Computed values

When electrons as charge carriers in 2H-NbLiS2 is calculated with r2SCAN + SOC (remark: The undoped crystal's own electrons and holes change the coefficient by 10 μV/K or more up to 10¹⁹ per cm³ at 900 K, and the second set's often at heavier doping and lower temperature too. Those values hang on the gap, and on giving electrons and holes the same relaxation time. r2SCAN usually makes a gap too narrow. HSE06 gives these bands a gap of 1.14 eV), the maximum S²σ/τ at 300 K is 19 ×10¹⁰ W/(m K² s), the maximum S²σ/τ at 600 K is 53 ×10¹⁰ W/(m K² s) and the maximum S²σ/τ at 900 K is 82 ×10¹⁰ W/(m K² s).
When CoY (No. 63) (-2% strain applied along the [100] axis) is calculated with HSE06 hybrid DFT, the electronic density of states near the Fermi level (within about 0.2 eV) is 0.464 states/eV per atom and the average vF is 4.297 10⁵ m/s.
When MgSrAs2O7 (No. 14) is calculated with r2SCAN+U, scaled to measurement, the Mn²⁺ emission energy (r2SCAN+U) is 1.79 eV.
When Ir3Co (No. 123) is calculated with r2SCAN meta-GGA, the m(Co) is 1.91 μB.
We ran r2SCAN with HSE06 band edges on BeCN2 (I-4m2) and found that its Fermi-level limit for hole doping measured upward from the top of the valence band is 0.63 eV and its n-type pinning energy below the conduction band minimum is 1.51 eV.
When WSeS (No. 164) (temperature: 300 K) is calculated with r2SCAN+rVV10, the median speed of the phonons responsible for heat conduction along the easiest heat-flow direction is 2.3 km/s and the median lifetime of the phonons responsible for heat conduction along the easiest heat-flow direction is 68 ps.
When TlNa (No. 63) is calculated with r2SCAN meta-GGA, the 6s orbital population per Tl atom (occupied states) is 1.5, the EF-referenced center of mass of the occupied Tl 6s partial DOS is -6.22 eV, the 6p orbital population per Tl atom (occupied states) is 2.1 and the EF-referenced center of mass of the occupied Tl 6p partial DOS is -1.79 eV.
When MnGa2O4 (Imma) is calculated with r2SCAN+U shifted to the HSE06 gap, the real part of the refractive index for E ∥ a at 589 nm is 2.01, the index of refraction for b-polarized light (589 nm) is 2.03 and the refractive index nc at 589 nm is 2.03.
When F vacancy in CaF2 (Fm-3m) is calculated with DD-RSH-CAM, the ε(+1/0) − Ev is 10.43 eV, the Ec − ε(+1/0) is 2.91 eV, the ε(0/-1) − Ev is 11.44 eV and the Ec − ε(0/-1) is 1.91 eV.
We ran r2SCAN meta-GGA on MoGd2O5 (No. 83) and found that its average volume per atom is 13.7 Å3/atom.
We ran r2SCAN with HSE06 band edges on a H_i center in BaTe2O6 (No. 63) (in the growth limit that most favours this defect) (remark: further charges may be stable) and found that its formation energy in the +1 charge state with the Fermi level at the valence band maximum is -1.64 eV and its formation energy in the -1 charge state with the Fermi level at the valence band maximum is 3.22 eV.
When CoPdSi2 (Pmc21) is calculated with MACE-MPA-0 (machine-learned potential), the compression modulus is 159 GPa.
We ran r2SCAN meta-GGA on FeTiGe2 (No. 55) and found that its shear modulus of elasticity is 79 GPa and its Young's modulus of elasticity is 198 GPa.
We ran r2SCAN meta-GGA on GaSc2Ge (No. 38) and found that its electronic density of states at the Fermi level N(EF) is 0.61 per eV per atom.
When Ga2ZnTe2Se2 (No. 5) is calculated with DD-r2SCANH with spin-orbit coupling, the computed bandgap is 1.78 eV.
We ran DFT (PBEsol) on TiSc2GeO7 (No. 8) and found that its average volume per atom is 12.7 Å3/atom.
When Cd2ZnTe2Se (Cm) is calculated with HSE06 hybrid DFT, the computed bandgap is 1.55 eV.
We ran r2SCAN+U on LiCrP2O7 (C2) and found that its net spin moment is 0.00 Bohr magnetons per atom.
When SnPtO (No. 131) is calculated with r2SCAN+rVV10, the net spin moment is 0.00 Bohr magnetons per atom.
We ran r2SCAN+rVV10 on TaON(100) with a TiAl3(112) overlayer and found that its shortest interatomic distance across the interface is 1.95 Å and its interfacial dipole is -0.762 eV.
We ran r2SCAN meta-GGA on ErSO5H (No. 14) and found that its single-crystal elastic constant C11 is 166 GPa, its single-crystal elastic constant C12 is 60.1 GPa, its single-crystal elastic constant C13 is 59.0 GPa, its single-crystal elastic constant C22 is 109 GPa, its single-crystal elastic constant C23 is 22.8 GPa and its single-crystal elastic constant C33 is 152 GPa.
We ran r2SCAN meta-GGA on ZnBi2B2O7 (No. 32) and found that its single-crystal elastic constant C11 is 174 GPa, its single-crystal elastic constant C12 is 65.4 GPa, its single-crystal elastic constant C13 is 72.3 GPa, its single-crystal elastic constant C22 is 133 GPa, its single-crystal elastic constant C23 is 88.1 GPa and its single-crystal elastic constant C33 is 180 GPa.
We ran r2SCAN+rVV10 on Nb6Rb3SBr17 (No. 15) and found that its average Bader volume of Rb is 29.0 Å³, its average Bader volume of Nb is 14.0 Å³, its average Bader volume of S is 15.5 Å³ and its average Bader volume of Br is 33.3 Å³.
When ScAgZn4 (P6/mmm) is calculated with r2SCAN meta-GGA, the average Bader volume of Sc is 11.5 Å³, the average Bader volume of Ag is 19.4 Å³ and the average Bader volume of Zn is 16.4 Å³.